With r2SCAN meta-GGA, we obtain for MoN in No. 194 a mean linear CTE at room temperature of 7.3 ×10⁻⁶ K⁻¹, an average linear thermal expansion coefficient between 300 and 1000 K of 8.5 ×10⁻⁶ K⁻¹, a coefficient of thermal expansion at room temperature in the full quasiharmonic approximation of 7.8 ×10⁻⁶ K⁻¹, an electronic contribution to the thermal expansion coefficient of 0.1 ×10⁻⁶ K⁻¹, a Gruneisen constant at room temperature of 2.45 and an isochoric temperature derivative of pressure at room temperature of 7.9 MPa/K.
Calculations on LaIrPdGe2 in No. 129 with r2SCAN meta-GGA yield a L* of 74, a CIE a* of 1, a CIE b* of 3 and a chroma in the CIE L*a*b* colour space of 3.
Calculations on neutral N in an interstitial position in FeSb4 in No. 20 (30-atom cell, Fe-rich) with r2SCAN+rVV10 (remark: doubtful: it includes the strain energy of another functional's geometry) yield a formation enthalpy of 1.73 eV.
Calculations on AuSnBi in I4mm (on the lattice of AgSnBi) with N12-SX (remark: doubtful) yield an average DOS within approximately ±0.2 eV of the Fermi level of 0.341 states/eV per atom and a ⟨v_F⟩ of 10.54 10⁵ m/s.
Calculations on Sr6Au3N in No. 14 with r2SCAN meta-GGA yield a plasma frequency ω_p of 1.35 eV, a root-mean-square Fermi velocity of 2.41 ×10⁵ m/s, a ρλ of 71.5 ×10⁻¹⁶ Ω m², a smallest intraband plasma frequency of 1.24 eV, a highest plasma frequency ω_p in any direction of 1.51 eV and a resistivity × MFP along the best axis of 60.5 ×10⁻¹⁶ Ω m².
With r2SCAN meta-GGA, we obtain for Ac(NO3)2Br in C2/c a Bader volume averaged over Ac sites of 22.9 Å³, a Bader volume averaged over N sites of 5.5 Å³, a Bader volume averaged over Br sites of 38.4 Å³ and a Bader volume averaged over O sites of 13.9 Å³.
Calculations on LaY4Al5 in No. 123 with r2SCAN meta-GGA yield a plasma frequency ω_p of 3.10 eV, a root-mean-square Fermi velocity of 5.02 ×10⁵ m/s, a ρλ of 27.6 ×10⁻¹⁶ Ω m², a smallest intraband plasma frequency of 2.28 eV, a highest plasma frequency ω_p in any direction of 3.43 eV and a resistivity × MFP along the best axis of 22.9 ×10⁻¹⁶ Ω m².
Calculations on Ba2Sr3O5 in No. 166 with r2SCAN meta-GGA yield a mean atomic volume of 18.4 Å3/atom.